Computed values

1. Cu1 Ge1 P1 S1 in #160: r2SCAN with spin–orbit coupling (remark: The undoped crystal's own electrons and holes change the coefficient by 10 μV/K or more up to 10¹⁹ per cm³ at 300 K, up to 10²⁰ at 600 K and up to 10²⁰ at 900 K, and the second set's often at heavier doping and lower temperature too. Those values, of which some even have their sign reversed, hang on the gap, and on giving electrons and holes the same relaxation time. r2SCAN usually makes a gap too narrow. HSE06 gives these bands a gap of 0.63 eV) undoped Seebeck coefficient with scattering by density of states (300 K) -104 μV/K, undoped Seebeck coefficient with scattering by density of states (600 K) -96 μV/K, undoped Seebeck coefficient with scattering by density of states (900 K) -88 μV/K
2. MoAlB MAB phase in #63: HSE06 with spin–orbit coupling undoped Seebeck coefficient with scattering by density of states (300 K) -10 μV/K, undoped Seebeck coefficient with scattering by density of states (600 K) -14 μV/K, undoped Seebeck coefficient with scattering by density of states (900 K) -16 μV/K
3. Ag1 Nb1 O7 Se2 in #63: r2SCAN with spin–orbit coupling (remark: The holes are so heavy that they may hop rather than move in bands, which the calculation assumes) undoped Seebeck coefficient with scattering by density of states (900 K) -958 μV/K
4. KCd4As3 in R-3m: r2SCAN with spin–orbit coupling (remark: The undoped crystal's own electrons and holes change the coefficient by 10 μV/K or more up to 10¹⁹ per cm³ at 300 K, up to 10²⁰ at 600 K and up to 10²⁰ at 900 K, and the second set's often at heavier doping and lower temperature too. Those values, of which some even have their sign reversed, hang on the gap, and on giving electrons and holes the same relaxation time. r2SCAN usually makes a gap too narrow) undoped Seebeck coefficient with scattering by density of states (300 K) -152 μV/K, undoped Seebeck coefficient with scattering by density of states (600 K) -139 μV/K, undoped Seebeck coefficient with scattering by density of states (900 K) -117 μV/K
5. lead(II) sulfide in #63: r2SCAN with spin–orbit coupling (remark: The undoped crystal's own electrons and holes change the coefficient by 10 μV/K or more up to 10¹⁸ per cm³ at 900 K, and the second set's often at heavier doping and lower temperature too. Those values hang on the gap, and on giving electrons and holes the same relaxation time. r2SCAN usually makes a gap too narrow. HSE06 gives these bands a gap of 1.29 eV) undoped Seebeck coefficient with scattering by density of states (600 K) 198 μV/K, undoped Seebeck coefficient with scattering by density of states (900 K) 105 μV/K
6. Ba1 F1 Sb1 Zn1 in #129: r2SCAN with spin–orbit coupling (remark: The undoped crystal's own electrons and holes change the coefficient by 10 μV/K or more up to 10²⁰ per cm³ at 300 K, up to 10²⁰ at 600 K and up to 10²¹ at 900 K, and the second set's often at heavier doping and lower temperature too. Those values, of which some even have their sign reversed, hang on the overlap, and on giving electrons and holes the same relaxation time. r2SCAN can close a real gap) undoped Seebeck coefficient with scattering by density of states (300 K) -59 μV/K, undoped Seebeck coefficient with scattering by density of states (600 K) -91 μV/K, undoped Seebeck coefficient with scattering by density of states (900 K) -94 μV/K
7. K2SiAs2 in Ibam: r2SCAN with spin–orbit coupling undoped Seebeck coefficient with scattering by density of states (900 K) -162 μV/K
8. S2 Se1 Sn3 in #164: r2SCAN with spin–orbit coupling (remark: The undoped crystal's own electrons and holes change the coefficient by 10 μV/K or more up to 10¹⁹ per cm³ at 300 K, up to 10²⁰ at 600 K and up to 10²⁰ at 900 K, and the second set's often at heavier doping and lower temperature too. Those values, of which some even have their sign reversed, hang on the gap, and on giving electrons and holes the same relaxation time. r2SCAN usually makes a gap too narrow. HSE06 gives these bands a gap of 0.16 eV) undoped Seebeck coefficient with scattering by density of states (300 K) -29 μV/K, undoped Seebeck coefficient with scattering by density of states (900 K) 3 μV/K
9. ThRh2B2C in I4/mmm: r2SCAN with spin–orbit coupling (remark: The undoped crystal's own electrons and holes change the coefficient by 10 μV/K or more up to 10²¹ per cm³ at 300 K, up to 10²¹ at 600 K and up to 10²¹ at 900 K, and the second set's often at heavier doping and lower temperature too. Those values, of which some even have their sign reversed, hang on the overlap, and on giving electrons and holes the same relaxation time. r2SCAN can close a real gap) undoped Seebeck coefficient with scattering by density of states (300 K) 3 μV/K, undoped Seebeck coefficient with scattering by density of states (600 K) 3 μV/K, undoped Seebeck coefficient with scattering by density of states (900 K) 3 μV/K
10. Sr4Bi6O19 in I23: HSE06 with spin–orbit coupling undoped Seebeck coefficient with scattering by density of states (900 K) -791 μV/K
11. SrBiS2F in P4/nmm: HSE06 with spin–orbit coupling undoped Seebeck coefficient with scattering by density of states (600 K) -296 μV/K, undoped Seebeck coefficient with scattering by density of states (900 K) -221 μV/K
12. stannite copper magnesium tin selenide: r2SCAN with spin–orbit coupling (remark: The undoped crystal's own electrons and holes change the coefficient by 10 μV/K or more up to 10¹⁸ per cm³ at 300 K, up to 10¹⁹ at 600 K and up to 10²⁰ at 900 K, and the second set's often at heavier doping and lower temperature too. Those values, of which some even have their sign reversed, hang on the gap, and on giving electrons and holes the same relaxation time. r2SCAN usually makes a gap too narrow. HSE06 gives these bands a gap of 0.91 eV) undoped Seebeck coefficient with scattering by density of states (300 K) -278 μV/K, undoped Seebeck coefficient with scattering by density of states (600 K) -128 μV/K, undoped Seebeck coefficient with scattering by density of states (900 K) -86 μV/K
13. Ag4 Cd1 Ge2 S7 in #9: r2SCAN with spin–orbit coupling (remark: The undoped crystal's own electrons and holes change the coefficient by 10 μV/K or more up to 10¹⁸ per cm³ at 900 K, and the second set's often at heavier doping and lower temperature too. Those values hang on the gap, and on giving electrons and holes the same relaxation time. r2SCAN usually makes a gap too narrow. HSE06 gives these bands a gap of 1.85 eV) undoped Seebeck coefficient with scattering by density of states (900 K) -592 μV/K
14. Cu2 Se2 Sn1 Te2 Zn1 in #5: r2SCAN with spin–orbit coupling (remark: The undoped crystal's own electrons and holes change the coefficient by 10 μV/K or more up to 10¹⁹ per cm³ at 300 K, up to 10²⁰ at 600 K and up to 10²⁰ at 900 K, and the second set's often at heavier doping and lower temperature too. Those values, of which some even have their sign reversed, hang on the gap, and on giving electrons and holes the same relaxation time. r2SCAN usually makes a gap too narrow. HSE06 gives these bands a gap of 0.50 eV) undoped Seebeck coefficient with scattering by density of states (300 K) -131 μV/K, undoped Seebeck coefficient with scattering by density of states (600 K) -110 μV/K, undoped Seebeck coefficient with scattering by density of states (900 K) -91 μV/K
15. As3 Ba2 Cd2 in #12: r2SCAN with spin–orbit coupling (remark: The undoped crystal's own electrons and holes change the coefficient by 10 μV/K or more up to 10¹⁹ per cm³ at 600 K and up to 10¹⁹ at 900 K, and the second set's often at heavier doping and lower temperature too. Those values, of which some even have their sign reversed, hang on the gap, and on giving electrons and holes the same relaxation time. r2SCAN usually makes a gap too narrow. HSE06 gives these bands a gap of 0.65 eV) undoped Seebeck coefficient with scattering by density of states (300 K) -419 μV/K, undoped Seebeck coefficient with scattering by density of states (600 K) -150 μV/K, undoped Seebeck coefficient with scattering by density of states (900 K) -76 μV/K
16. pyrite-type magnesium ditelluride: HSE06 with spin–orbit coupling undoped Seebeck coefficient with scattering by density of states (900 K) -56 μV/K